DFT results

- Im-3m Fe(100) on R-3m B6P(10-11): r2SCAN+rVV10 with HSE06 band edges (remark: this method failed a lab check: a barrier's change between two metals on one substrate) n-type SBH 0.902 eV, p-type SBH 2.30 eV
- CuAl deposited on O-terminated diamond (110): r2SCAN with HSE06 band edges (remark: this method failed its lab check) n-type SBH 3.19 eV, p-type SBH 2.11 eV
- I4/mcm TiSb2(110) on P63mc AlN(11-20): r2SCAN+rVV10 with HSE06 band edges (remark: this method failed a lab check: a barrier's change between two metals on one substrate) n-type SBH 2.64 eV, p-type SBH 3.00 eV
- WRh$_3$ deposited on AlN (0001): r2SCAN with HSE06 band edges (remark: this method failed its lab check) n-type SBH 3.34 eV, p-type SBH 2.27 eV
- monolayer arsenene on Rh(100): r2SCAN+rVV10 with HSE06 band edges (remark: the sheet didn't stay whole; this method failed a lab check: a barrier's change between two contacts, against spectra) n-type SBH 0.961 eV, p-type SBH 1.144 eV
- Al$_{0.5}$Sc$_{0.5}$O$_{0.91}$N$_{0.39}$/GaN gate stack: r2SCAN with hybrid band edges (remark: a learned potential made the glass; this method failed a lab check: barrier for electrons) electron barrier height 1.36 eV
- Ni$_2$Si deposited on BP (001): r2SCAN with HSE06 band edges (remark: this method failed a lab check: a barrier's change between two contacts on one III–V crystal; this method failed a lab check: a barrier's change between two nitrides or other such compounds on Si or Ge) n-type SBH 1.42 eV, p-type SBH 0.530 eV
- Hf$_2$Au deposited on Si (111): r2SCAN with HSE06 band edges (remark: this method failed its lab check) n-type SBH 0.28 eV, p-type SBH 0.84 eV
- Pm-3n Mo3Ga(110) on Pnma Sr3GeO(100): r2SCAN+rVV10 with HSE06 band edges (remark: this method failed a lab check: a barrier's change between two metals on one substrate) n-type SBH 0.447 eV, p-type SBH 0.211 eV
- film of tetragonal YSi$_2$ (001) on Ge (100): r2SCAN+rVV10 with HSE06 band edges (remark: this method failed a lab check: a barrier's change between two metals on one substrate) n-type SBH 0.39 eV, p-type SBH 0.28 eV
- film of LaSe (100) on BeS (100): r2SCAN+rVV10 with HSE06 band edges (remark: this method failed a lab check: a barrier's change between two metals on one substrate) n-type SBH 0.784 eV, p-type SBH 3.29 eV
- P63/mmc Pt2B(0001) on P63/mmc CuAlO2(11-20): r2SCAN+rVV10 with HSE06 band edges (remark: this method failed a lab check: a barrier's change between two metals on one substrate) n-type SBH 2.32 eV, p-type SBH 1.18 eV
- film of LiGa (110) on rhombohedral GeTe (11$\bar{2}$0): r2SCAN+rVV10 with HSE06 band edges (remark: this method failed a lab check: a barrier's change between two metals on one substrate) n-type SBH 0.152 eV
- Ni$_2$B deposited on α-Ga$_2$O$_3$ (0001): r2SCAN with HSE06 band edges (remark: this method failed its lab check) n-type SBH 0.60 eV, p-type SBH 4.03 eV
- film of HfN (100) on Cu$_3$PSe$_4$ (010): r2SCAN+rVV10 with HSE06 band edges (remark: this method failed a lab check: a barrier's change between two metals on one substrate) n-type SBH 0.377 eV, p-type SBH 0.694 eV
- film of Al (111) on ScNbO$_4$ (110): r2SCAN+rVV10 with HSE06 band edges (remark: this method failed a lab check: a barrier's change between two metals on one substrate) n-type SBH 0.741 eV, p-type SBH 4.40 eV
- Pt(001) on MgWO4(010) (wolframite structure): r2SCAN+rVV10 with HSE06 band edges n-type SBH 1.61 eV
- Bi deposited on Ge (110): r2SCAN with HSE06 band edges n-type SBH 0.636 eV, p-type SBH 0.0164 eV
- PtSi(001) film on Si(001) substrate, Zr on the Pt site at the interface, 0.84×10¹⁴ cm⁻²: DFT (r2SCAN) (remark: the Fermi level reaches a band edge; an idealized interface; this method failed its lab check) n-type SBH 0.66 eV, Schottky barrier height for holes 0.12 eV
- Ta$_2$O$_5$ (110) with a Ta (110) overlayer: r2SCAN+rVV10 with HSE06 band edges n-type SBH 0.669 eV; vs experiment: Ta on Ta2O5: Schottky barrier for electrons = 1.1 eV (film, 298 K, gas-anodized oxide, Schottky emission)
- film of YMg (110) on ZrS$_3$ (001): r2SCAN+rVV10 with HSE06 band edges (remark: this method failed a lab check: a barrier's change between two metals on one substrate) n-type SBH 0.11 eV, p-type SBH 1.86 eV
- film of ErMg (100) on BaZrO$_3$ (100): r2SCAN+rVV10 with HSE06 band edges (remark: this method failed a lab check: a barrier's change between two metals on one substrate; 4f levels left out) n-type SBH 0.271 eV, p-type SBH 4.41 eV
- BaGe deposited on Ge (111): r2SCAN with HSE06 band edges n-type SBH 0.679 eV, p-type SBH -0.0261 eV
- interfacial Ru_Ni in NiSi(100)/Si(111), 1.3×10¹⁴ cm⁻²: hybrid DFT (HSE06) (remark: an idealized interface; the same calculation in r2SCAN failed its lab check) n-type SBH 0.58 eV, Schottky barrier height for holes 0.57 eV
- P42/mnm RuO2(100) on P42/nmc ZrO2(100): r2SCAN+rVV10 with HSE06 band edges (remark: this method failed a lab check: a barrier's change between two metals on one substrate) n-type SBH 3.28 eV, p-type SBH 2.41 eV
- Gd3Si5 on Si(001), with segregated Te: r2SCAN with HSE06 band edges (remark: this method failed its lab check; 4f levels left out) n-type SBH 0.78 eV, p-type SBH 0.34 eV
- film of ZrSiS (001) on Sc$_2$Si$_2$O$_7$ (110): r2SCAN+rVV10 with HSE06 band edges (remark: this method failed a lab check: a barrier's change between two metals on one substrate) n-type SBH 2.63 eV, p-type SBH 3.76 eV
- LaGe deposited on 3C-SiC (001): r2SCAN with HSE06 band edges (remark: this method failed its lab check) n-type SBH 0.54 eV, p-type SBH 1.68 eV
- RhSn$_2$ deposited on Ge (110): r2SCAN with HSE06 band edges (remark: this method failed its lab check) n-type SBH 0.55 eV, p-type SBH 0.10 eV
- single-layer MoS$_2$/PtTe: r2SCAN+rVV10 with HSE06 band edges (remark: this method failed a lab check: a barrier's change between two contacts, against spectra) n-type SBH 0.744 eV, p-type SBH 1.334 eV
- HfO$_2$/InGaSb$_2$ gate stack: r2SCAN with hybrid band edges (remark: a learned potential made the glass; this method failed its lab check) electron barrier height 2.928 eV, hole barrier height 3.184 eV
- film of TmTl (110) on LiCl (100): r2SCAN+rVV10 with HSE06 band edges (remark: this method failed a lab check: a barrier's change between two metals on one substrate; 4f levels left out) n-type SBH 2.43 eV, p-type SBH 5.46 eV